Simulation summary

HSE06+SOC run on BaInGeF [P4/nmm] finished: a-axis electrical conductivity per relaxation time σ/τ of the undoped material at 300 K = 150 ×10¹⁸ per Ω m s, a-axis electrical conductivity per relaxation time σ/τ of the undoped material at 600 K = 160 ×10¹⁸ per Ω m s, a-axis electrical conductivity per relaxation time σ/τ of the undoped material at 900 K = 170 ×10¹⁸ per Ω m s
DFT (r2SCAN) run on Li2Pt [P6/mmm], (11-20) surface, ending in half a plane of Li2Pt over Li2Pt finished: workfunction = 3.1 eV
DFT (r2SCAN) run on ZrCoIrZn [#216] finished: highest spin moment in any atom-centred sphere = 1.33 Bohr magnetons
r2SCAN+rVV10 run on TlCd2InCl8 [#12] finished: calculated band gap E_g = 3.0 eV
hybrid DFT (HSE06) run on Ba2RuO5 [I4mm] finished: high-frequency dielectric constant = 3.62, refractive index (RI) = 1.90, birefringence = 0.082, normal-incidence reflectivity from ε_∞ = 0.097, clamped-ion polarisability = 15.5 Å³ per formula unit
r2SCAN+U run on Cu5Cr2O2(PO4)4 [#5] finished: E above hull = 0.0 meV per atom, crystallographic density D_x = 4.35 g/cm3
DFT (r2SCAN) run on Ca2Cu6P5 [#139] finished: plasma energy ħω_p = 3.1 eV, root-mean-square Fermi velocity = 0.55 ×10⁶ m/s, electronic density of states N(E_F) for both spin directions = 0.17 per eV per atom, dimensionless electron–phonon coupling (EPC) strength λ = 0.50, electron–phonon transport coupling constant λ_tr = 0.41, phonon energy at which the cumulative transport electron-phonon coupling reaches half its total = 9.3 meV
r2SCAN+SOC run on Cs2CeF6 [#164] finished: E_g (r2SCAN+SOC) = 3.38 eV
r2SCAN+U run on ferric titanate [#15] finished: dE_g/dP = -0.8 meV/GPa, calculated volumetric deformation potential of the energy gap = 0.17 eV, calculated slope of the minimum direct gap vs. ln(V/V_0) = 0.07 eV, logarithmic volume derivative of the magnetic moment = 0.12, bulk modulus of elasticity = 204 GPa
DFT (r2SCAN) run on CaY2Sc [#123] finished: nearest-neighbour bond length d(Y–Sc) = 3.33 Å, Ca–Ca nearest-neighbor distance = 3.71 Å
DFT (r2SCAN) run on Y2Ni2Zn [#71] finished: σ_abs/V for a small spherical nanoparticle in water at λ = 400–700 nm = 16 μm²/μm³, σ_abs/V for a small spherical nanoparticle in water at λ = 700–1350 nm = 5.6 μm²/μm³
DFT (r2SCAN) run on Zr4Rh7Ge6 [#229] finished: Ge quadrupolar coupling magnitude = 14.8 MHz, highest nuclear quadrupole resonance frequency of germanium = 2.47 MHz
r2SCAN+rVV10 run on C7H6HgI2N2 [#14] finished: electron DOS effective mass = 1.3 m0, CB effective density of states at 300 K = 3.6e+19 cm⁻³, splitting between the lowest and second-lowest conduction bands = 0.00 eV, m_h* = 2.7 m0, hole DOS effective mass = 4.1 m0, effective DOS N_v (T = 300 K) = 2.1e+20 cm⁻³
hybrid DFT (HSE06) run on Cs2NaSbO4 [#82], at 2 GPa finished: cell parameter a = 6.416 Å, unit-cell edge length c = 8.096 Å, crystallographic density D_x = 4.729 g/cm3, average nearest-neighbor distance ⟨d_NN⟩ = 2.225 Å, shortest bond length from O to its first coordination sphere = 1.882 Å, longest O bond length in the first coordination shell = 1.882 Å
hybrid DFT (HSE06) run on Y11Ta5O28 [#6] finished: calculated band gap E_g = 1.9 eV
DFT (r2SCAN) run on Sc4NS [#12] finished: unscreened plasma frequency = 1.64 eV, root mean square (RMS) electron velocity on the Fermi surface = 2.38 ×10⁵ m/s, resistivity–mean free path product (ρλ) = 48.5 ×10⁻¹⁶ Ω m², lowest Drude plasma frequency = 0.66 eV, largest principal value of ω_p = 2.53 eV, best-axis ρλ = 22.5 ×10⁻¹⁶ Ω m²